Task: estimate the r2SCAN+U result for Ba2CuMoO6 (space group I4/mmm).
Answer: magnetic moment 0.00 μB/formula unit

Task: estimate the rVV10 result for Al₄Ni₂CoRu (space group Pmmm).
Answer: magnetic moment 0.25 μB/formula unit